With PBE0, we obtain for the chlorine-vacancy pair (Cl_O–V_Al) in α-alumina [#167] (remark: Cl_O–v_Al(+3) can rearrange into a lower defect; Cl_O–v_Al(+2) can rearrange into a lower defect; Cl_O–v_Al can rearrange into a lower defect) a (3+/2+) thermodynamic transition level above the valence band edge of 0.82 eV.

Calculations on C4H16Cl4FeN2 [#14] (pressurized to 2 GPa) with HSE06+D3(BJ) yield a calculated E_gap of 3.6 eV.

With r2SCAN+rVV10, we obtain for the (10-2) surface of Sb3AsTe6 [P21/m] (ending in Te over Te and Te, from the bulk band edges) a surface ionization potential of 4.7 eV.

With r2SCAN+U, we obtain for FeSi2O5 [#66] a calculated E_gap of 3.2 eV.

Calculations on the neutral oxygen interstitial in Pb6Cd2SeTe7 [#6] (relative to the pure elements, supercell of 32 atoms) with MS0 (remark: doubtful: it includes the strain energy of another functional's geometry) yield a formation enthalpy of -0.9 eV.

With r²SCAN, we obtain for NaSc2SbO6 [#146] a mean atomic volume of 12 Å³ per atom.

Calculations on Nb6GaC4 [#194] with r²SCAN yield a middle principal plasma frequency normalised by the highest of 0.98, a solar absorptance of a flat surface of 41 %, a visible light transmittance of a film 10 nm thick of 18 %, a −ε′/ε″ (633 nm) of 0.00, an optical reflectance for 633 nm light of 55 % and a reflectivity difference ΔR between polarisations at λ = 633 nm of 2 points.

With r2SCAN shifted to the HSE06 gap, we obtain for CaF2 (calcium fluoride) [#136] an energy at which direct absorption first reaches 1 per micrometre of 9.16 eV, a calculated absorption onset relative to the band gap of 0.18 eV, an energy at which direct absorption first reaches 10 per micrometre of 9.80 eV, a direct absorption coefficient at 589 nm of 0.00 per μm and an ideal solar cell efficiency η (thickness L = 0.5 μm, direct absorption) of 0.0 %.

Calculations on neutral antisite titanium on the magnesium sublattice in MgAg2TiSe4 [#82] (relative to the pure elements, supercell of 32 atoms) with LDA (remark: doubtful: it includes the strain energy of another functional's geometry) yield a formation enthalpy of 1.5 eV.

With G₀W₀@r2SCAN, we obtain for Li2B2Se5 [#63] a calculated difference between the direct and fundamental G0W0 band gaps without excitonic effects of 0.00 eV.

Calculations on CuNi2(PO4)2 [#14] (600 K) with r2SCAN+U yield a cubic anharmonic force as a percentage of the harmonic force at classical thermal displacements of 19, a percentage contribution of four-phonon processes to the scattering of heat-carrying phonons of 11 and a percentage of κ_lat carried by phonon coherences of 11.

With r²SCAN, we obtain for LaAu2InO4 [#2] a mean atomic volume of 15 Å³ per atom.

With r²SCAN, we obtain for La3Ir2O [#15] an average interband dielectric loss factor ε″ over the 800–2500 nm band of 21.

With r2SCAN + spin-orbit coupling, we obtain for holes in sulvanite Cu3NbSe4 [P-43m] a maximum power factor per unit relaxation time (PF/τ) at room temperature of 13 ×10¹⁰ W/(m K² s), a maximum power factor per unit relaxation time (PF/τ) at 600 K of 35 ×10¹⁰ W/(m K² s) and a maximum power factor per unit relaxation time (PF/τ) at 900 K of 52 ×10¹⁰ W/(m K² s).

Calculations on lithium replacing zinc in ZnAlSbTe [#160] (growth conditions most conducive to defect formation) with r2SCAN+rVV10 with HSE06 band edges yield a defect formation energy at mid-gap of 0.10 eV.

With r²SCAN, we obtain for Y5Ir4Pd [P4/mmm] an elastic stiffness C11 of 155 GPa, an elastic stiffness C12 of 118 GPa, an elastic stiffness C13 of 107 GPa, an elastic stiffness C33 of 183 GPa, an elastic stiffness C44 of 51.5 GPa and an elastic stiffness C66 of 47.3 GPa.

With PBEsol, we obtain for a (110) slab of PtPd4Ni4 [#139] (11.3 Å thick layer) a mean distance to the closest neighbouring atom of 2.554 angstrom, a film thickness (nucleus to nucleus) of 9.369 angstrom and a minimum atomic pair distance r_min of 2.486 angstrom.

Calculations on a (010) slab of ZrVO4 [#13] (terminated by 2 O, with Zr beneath) with r2SCAN+U yield an energy of occupied surface states above the valence band maximum of 0.22 eV and a scalar surface stress ½ Tr f (positive if tensile) of 1.5 N/m.

Calculations on Nb3Cr2In [#2] with r²SCAN yield a calculated density of 8.10 g/cm³, an energy relative to the most stable decomposition products of 76 meV/atom, a cohesive energy (E_coh) of 4.76 eV/atom and a density of states at the Fermi level of 0.53 per eV per atom.

Calculations on a (0001) slab of Mg2ZrN2 [#164] with r2SCAN+rVV10 yield a surface energy of 1.1 J m-2.

Calculations on conduction electrons in Bi6WO12 [#148] with HSE06 + spin-orbit coupling yield a Seebeck coefficient α for a doping density of 1e+18/cm³ at room temperature of -477 μV/K, a Seebeck coefficient α for a doping density of 1e+19/cm³ at room temperature of -283 μV/K, a Seebeck coefficient α for a doping density of 1e+20/cm³ at room temperature of -121 μV/K and a Seebeck coefficient α for a doping density of 1e+21/cm³ at room temperature of -65 μV/K.

With HSE12, we obtain for LaPtPb2Si [#107] (uniaxial [110] strain of -2.4%) a calculated E_gap of 0.0 eV.

With r2SCAN+rVV10, we obtain for Cu3GeS4 [#121] an equilibrium crystal shape (ECS) elongation of 1.04, a Wulff shape flatness of 1, an average surface energy γ_avg of the Wulff particle of 0.755 J m-2, a formation energy of a 5 nm nanoparticle of -0.326 eV/atom and an ECS sphericity of 0.96.

With r²SCAN, we obtain for Mo2CoB2 [#71] an energy below which phonons contribute half of the electrical resistivity at 77 K of 24 meV.